| formula | symmetry | method | result |
|---|---|---|---|
| Ga<sub>3</sub>AlN<sub>2</sub>As<sub>2</sub> | P3m1 | DFT (PBEsol) | cell volume V 130.2 Å³; number of formula units Z 1; volume per atom 16.28 Å³ |
| CaAl<sub>2</sub>Ge<sub>2</sub>O<sub>8</sub> | P-3 | r2SCAN meta-GGA | cell volume V 177.7 Å³; number of atoms in the cell 13; volume per atom 13.67 Å³ |